[r2SCAN+rVV10] Cs2RbIrCl6 in Fm-3m: vibrational free energy (50 K) = 23 meV/atom, vibrational free energy (100 K) = 15 meV/atom, vibrational free energy (200 K) = -15 meV/atom, vibrational free energy (298 K) = -56 meV/atom, vibrational free energy (600 K) = -225 meV/atom, vibrational free energy (1000 K) = -508 meV/atom
[r²SCAN] YPdIn in P6̄2m, no. 189: vibrational free energy (50 K) = 20 meV/atom, vibrational free energy (100 K) = 14 meV/atom, vibrational free energy (200 K) = -12 meV/atom, vibrational free energy (298 K) = -50 meV/atom, vibrational free energy (600 K) = -210 meV/atom, vibrational free energy (1000 K) = -482 meV/atom
[r²SCAN] Y₃CuSiS₇ in P6₃, no. 173: vibrational free energy (50 K) = 42 meV/atom, vibrational free energy (100 K) = 39 meV/atom, vibrational free energy (200 K) = 25 meV/atom, vibrational free energy (298 K) = 1 meV/atom, vibrational free energy (600 K) = -114 meV/atom, vibrational free energy (1000 K) = -325 meV/atom
[r2SCAN+rVV10] Cu₂AuF₈ in P1̄, no. 2: vibrational free energy (50 K) = 51 meV/atom, vibrational free energy (100 K) = 48 meV/atom, vibrational free energy (200 K) = 35 meV/atom, vibrational free energy (298 K) = 13 meV/atom, vibrational free energy (600 K) = -93 meV/atom, vibrational free energy (1000 K) = -291 meV/atom
[r²SCAN] MnCo₂Al₃ in P4/mmm, no. 123: vibrational free energy (50 K) = 50 meV/atom, vibrational free energy (100 K) = 49 meV/atom, vibrational free energy (200 K) = 40 meV/atom, vibrational free energy (298 K) = 22 meV/atom, vibrational free energy (600 K) = -74 meV/atom, vibrational free energy (1000 K) = -258 meV/atom
[r²SCAN] RbC₃O₃ in C2/m, no. 12: vibrational free energy (50 K) = 111 meV/atom, vibrational free energy (100 K) = 107 meV/atom, vibrational free energy (200 K) = 95 meV/atom, vibrational free energy (298 K) = 76 meV/atom, vibrational free energy (600 K) = -11 meV/atom, vibrational free energy (1000 K) = -174 meV/atom
[r²SCAN] Ca2Ta2O7 in Fd-3m: vibrational free energy (50 K) = 63 meV/atom, vibrational free energy (100 K) = 61 meV/atom, vibrational free energy (200 K) = 51 meV/atom, vibrational free energy (298 K) = 33 meV/atom, vibrational free energy (600 K) = -59 meV/atom, vibrational free energy (1000 K) = -236 meV/atom
[r2SCAN+rVV10] CsDyS2 in P63/mmc: vibrational free energy (50 K) = 28 meV/atom, vibrational free energy (100 K) = 22 meV/atom, vibrational free energy (200 K) = 0.0 meV/atom, vibrational free energy (298 K) = -33 meV/atom, vibrational free energy (600 K) = -179 meV/atom, vibrational free energy (1000 K) = -432 meV/atom
[r²SCAN] Ba₅Nb₃O₃F₂₀ in P6₃/m, no. 176: vibrational free energy (50 K) = 49 meV/atom, vibrational free energy (100 K) = 45 meV/atom, vibrational free energy (200 K) = 31 meV/atom, vibrational free energy (298 K) = 7 meV/atom, vibrational free energy (600 K) = -106 meV/atom, vibrational free energy (1000 K) = -313 meV/atom
[r2SCAN+U] farringtonite-type MgCo₂(PO₄)₂: vibrational free energy (50 K) = 88 meV/atom, vibrational free energy (100 K) = 87 meV/atom, vibrational free energy (200 K) = 80 meV/atom, vibrational free energy (298 K) = 66 meV/atom, vibrational free energy (600 K) = -8 meV/atom, vibrational free energy (1000 K) = -158 meV/atom
[r²SCAN] Ti₄Co₇Ge₆ in Im3̄m, no. 229: vibrational free energy (50 K) = 39 meV/atom, vibrational free energy (100 K) = 36 meV/atom, vibrational free energy (200 K) = 23 meV/atom, vibrational free energy (298 K) = -1 meV/atom, vibrational free energy (600 K) = -117 meV/atom, vibrational free energy (1000 K) = -328 meV/atom
[r²SCAN] Na2AgP2O7 in C2/c: vibrational free energy (50 K) = 82 meV/atom, vibrational free energy (100 K) = 80 meV/atom, vibrational free energy (200 K) = 70 meV/atom, vibrational free energy (298 K) = 53 meV/atom, vibrational free energy (600 K) = -32 meV/atom, vibrational free energy (1000 K) = -197 meV/atom
[r²SCAN] GaAl(PO₄)₂ in C2, no. 5: vibrational free energy (50 K) = 98 meV/atom, vibrational free energy (100 K) = 96 meV/atom, vibrational free energy (200 K) = 88 meV/atom, vibrational free energy (298 K) = 74 meV/atom, vibrational free energy (600 K) = 1 meV/atom, vibrational free energy (1000 K) = -146 meV/atom
[r²SCAN] Ti₂Si in I4/mcm, no. 140: vibrational free energy (50 K) = 50 meV/atom, vibrational free energy (100 K) = 49 meV/atom, vibrational free energy (200 K) = 40 meV/atom, vibrational free energy (298 K) = 22 meV/atom, vibrational free energy (600 K) = -74 meV/atom, vibrational free energy (1000 K) = -258 meV/atom
[r²SCAN] Ti₃O₃N₂ in Cm, no. 8: vibrational free energy (50 K) = 76 meV/atom, vibrational free energy (100 K) = 75 meV/atom, vibrational free energy (200 K) = 69 meV/atom, vibrational free energy (298 K) = 56 meV/atom, vibrational free energy (600 K) = -17 meV/atom, vibrational free energy (1000 K) = -169 meV/atom
[r²SCAN] SrCaSn in Pnma, no. 62: vibrational free energy (50 K) = 20 meV/atom, vibrational free energy (100 K) = 13 meV/atom, vibrational free energy (200 K) = -14 meV/atom, vibrational free energy (298 K) = -53 meV/atom, vibrational free energy (600 K) = -217 meV/atom, vibrational free energy (1000 K) = -494 meV/atom
[r²SCAN] Li₈N₂Se in I4₁md, no. 109: vibrational free energy (50 K) = 69 meV/atom, vibrational free energy (100 K) = 67 meV/atom, vibrational free energy (200 K) = 60 meV/atom, vibrational free energy (298 K) = 45 meV/atom, vibrational free energy (600 K) = -36 meV/atom, vibrational free energy (1000 K) = -199 meV/atom
[r2SCAN+rVV10] AgCuCdSnSe₄ in I4̄, no. 82: vibrational free energy (50 K) = 22 meV/atom, vibrational free energy (100 K) = 15 meV/atom, vibrational free energy (200 K) = -12 meV/atom, vibrational free energy (298 K) = -51 meV/atom, vibrational free energy (600 K) = -213 meV/atom, vibrational free energy (1000 K) = -489 meV/atom
[r²SCAN] SrMg₂F₆ in P3̄1m, no. 162: vibrational free energy (50 K) = 53 meV/atom, vibrational free energy (100 K) = 51 meV/atom, vibrational free energy (200 K) = 40 meV/atom, vibrational free energy (298 K) = 21 meV/atom, vibrational free energy (600 K) = -78 meV/atom, vibrational free energy (1000 K) = -266 meV/atom
[r²SCAN] In₇GaO₁₂ in C2/c, no. 15: vibrational free energy (50 K) = 62 meV/atom, vibrational free energy (100 K) = 60 meV/atom, vibrational free energy (200 K) = 51 meV/atom, vibrational free energy (298 K) = 34 meV/atom, vibrational free energy (600 K) = -54 meV/atom, vibrational free energy (1000 K) = -228 meV/atom
[r2SCAN+rVV10] Cs₂Mn₃Se₄ in Ibam, no. 72: vibrational free energy (50 K) = 22 meV/atom, vibrational free energy (100 K) = 16 meV/atom, vibrational free energy (200 K) = -11 meV/atom, vibrational free energy (298 K) = -49 meV/atom, vibrational free energy (600 K) = -209 meV/atom, vibrational free energy (1000 K) = -481 meV/atom
[r²SCAN] BaMg(SO₄)₂ in R3̄, no. 148: vibrational free energy (50 K) = 91 meV/atom, vibrational free energy (100 K) = 90 meV/atom, vibrational free energy (200 K) = 80 meV/atom, vibrational free energy (298 K) = 65 meV/atom, vibrational free energy (600 K) = -14 meV/atom, vibrational free energy (1000 K) = -170 meV/atom
[r²SCAN] Rb₂CuRhCl₆ in Fm3̄m, no. 225: vibrational free energy (50 K) = 24 meV/atom, vibrational free energy (100 K) = 18 meV/atom, vibrational free energy (200 K) = -7 meV/atom, vibrational free energy (298 K) = -44 meV/atom, vibrational free energy (600 K) = -199 meV/atom, vibrational free energy (1000 K) = -464 meV/atom
[r²SCAN] ThOs₂Si₂ in I4/mmm, no. 139: vibrational free energy (50 K) = 40 meV/atom, vibrational free energy (100 K) = 36 meV/atom, vibrational free energy (200 K) = 19 meV/atom, vibrational free energy (298 K) = -7 meV/atom, vibrational free energy (600 K) = -130 meV/atom, vibrational free energy (1000 K) = -352 meV/atom